trigonal ScAlBN3 (P3m1, no. 156)
functional: PBE
unit-cell volume: 125.1 Å³
number of atoms in the cell: 12

LaV2Al20 (Fd-3m)
functional: revPBE
volume of the unit cell: 3157 Å³
number of atoms in the cell: 184

cubic In4As3P (P-43m, no. 215)
functional: MACE-MPA-0 (machine-learned potential)
cell volume V: 231.0 Å³
number of formula units Z: 1

cubic PtBi2
functional: PBEsol
cell volume V (Z = 4): 303.8 Å³

Ca3Y(BO3)3 (Cm)
functional: r2SCAN
unit cell volume (Z = 2): 389.1 Å³
volume per atom: 12.16 Å³

orthorhombic Ba2PdGaSi2 (Pmm2, no. 25)
functional: optB88-vdW
volume of the conventional unit cell: 159.7 Å³
number of formula units Z: 1

orthorhombic NaGaH4 (Cmcm, no. 63)
functional: r2SCAN
unit-cell volume: 312.0 Å³
number of formula units Z: 4

orthorhombic CsMg3ZnPAs2 (Pmm2, no. 25)
functional: PET-OMat-S (machine-learned potential)
conventional cell volume: 208.0 Å³
number of formula units Z: 1

trigonal Ga4N3As (P3m1, no. 156)
functional: GFN1-xTB (tight binding)
volume of the unit cell: 125.2 Å³
number of formula units Z: 1

orthorhombic Fe2CoNi (F222, no. 22)
functional: HSE06
conventional cell volume: 189.9 Å³
number of atoms in the cell: 16
volume per atom: 11.87 Å³

tetragonal HfZrN2 (P4/mmm, no. 123)
functional: BLYP
cell volume V: 49.58 Å³
number of formula units Z: 1
volume per atom: 12.39 Å³

hexagonal Pb2HgF6 (P-62m, no. 189)
functional: r2SCAN
unit cell volume (Z = 1): 129.8 Å³

monoclinic Mg2Si2PSbAs2 (C2, no. 5)
functional: LDA
cell volume V: 382.6 Å³
number of formula units Z: 2

hexagonal GeSi2 (P-6m2, no. 187)
functional: r2SCAN
unit cell volume (12 atoms): 251.6 Å³

tetragonal Nb5Mo (P4/mmm, no. 123)
functional: SCAN+rVV10
volume of the conventional unit cell: 103.7 Å³
number of atoms in the cell: 6

trigonal HgZnTe2 (P3m1, no. 156)
functional: PET-OMAD-S (machine-learned potential)
volume of the conventional unit cell: 124.9 Å³
number of formula units Z: 1

rhombohedral WCl3 (R-3c, no. 167)
functional: LDA
remark: doubtful: a missing or small moment may come from starting with too little spin, or none
cell volume (hexagonal axes, Z = 6): 470.2 Å³

hexagonal CsBrF2 (P63/mmc, no. 194)
functional: HSE06
unit-cell volume (Z = 2): 257.6 Å³

hexagonal Sc3Sb2Te (P63/mmc, no. 194)
functional: PBEsol
unit cell volume (12 atoms): 294.9 Å³

trigonal ordered Ba0.5Sr0.5PtO3 (P3m1, no. 156)
functional: r2SCAN
unit-cell volume: 152.0 Å³
number of atoms in the cell: 10
volume per atom: 15.20 Å³

orthorhombic Y3Zn (Cmcm, no. 63)
functional: r2SCAN
cell volume V (Z = 4): 457.8 Å³

monoclinic Hf2ZrTaSe8 (P2/m, no. 10)
functional: r2SCAN+D3(BJ)
unit-cell volume (Z = 1): 291.5 Å³

rhombohedral GaInAsSb (R3m, no. 160)
functional: SCAN
cell volume (hexagonal axes): 339.5 Å³
number of formula units Z: 3

orthorhombic ZrPd6Al5 (Cmmm, no. 65)
functional: r2SCAN
unit cell volume: 361.0 Å³
number of formula units Z: 2
volume per atom: 15.04 Å³